First-principles data

Q: What does optB88-vdW give for face-centered cubic Ir?
A: The cell volume is 58.33 Å³ and the number of atoms in the cell is 4.

Q: What does r²SCAN+rVV10 give for Mg₂BaTe₃ [Cmcm]?
A: The cell volume (24 atoms) is 759.6 Å³.

Q: What does PET-OMat-S+D3(BJ) (machine-learned potential) give for KRbBrI [P4/mmm]?
A: The cell volume is 169.7 Å³, the number of formula units Z is 1 and the volume per atom is 42.43 Å³.

Q: What does r²SCAN give for HgAl2Te4 [I-4]?
A: The cell volume (Z = 2) is 461.4 Å³ and the volume per atom is 32.96 Å³.